1. cubic AuPbBi (space group F-43m): SCAN cell volume (12 atoms) 336.4 Å³, volume per atom 28.03 Å³
2. orthorhombic ordered RbCuS0.5Te0.5 (space group Amm2): hybrid DFT (HSE06) volume of the conventional unit cell 425.1 Å³, number of atoms in the cell 12
3. TiWPtAl3 (space group Amm2): r²SCAN+SOC volume of the conventional unit cell (12 atoms) 180.2 Å³
4. K2FeF6 (space group Fm-3m): DFT-PBE volume of the unit cell (Z = 4) 579.2 Å³